cesium scandium thorium selenide (CsScThSe5) (No. 63) by r2SCAN+rVV10 => size of the Sc NMR quadrupolar coupling CQ 7.84 MHz, highest NQR transition frequency for Sc 1.55 MHz, Th-site Vzz -17.6 ×10²¹ V/m², EFG asymmetry parameter η at the Th site 0.19, size of the Th NMR quadrupolar coupling CQ 1321 MHz, highest NQR transition frequency for Th 393 MHz
ZrHfCSe (No. 164) by r2SCAN meta-GGA => size of the Zr NMR quadrupolar coupling CQ 9.28 MHz, highest NQR transition frequency for Zr 2.78 MHz, Se-site Vzz 8.03 ×10²¹ V/m², EFG asymmetry parameter η at the Se site 0.00
Mn2Rb3GeBr9 (No. 164) by r2SCAN+U+rVV10 => size of the Ge NMR quadrupolar coupling CQ 0.226 MHz, highest NQR transition frequency for Ge 0.038 MHz
CsMn2P2 (I4/mmm) by r2SCAN meta-GGA => size of the Mn NMR quadrupolar coupling CQ 39.9 MHz, highest NQR transition frequency for Mn 12.0 MHz, P-site Vzz 2.22 ×10²¹ V/m², EFG asymmetry parameter η at the P site 0.00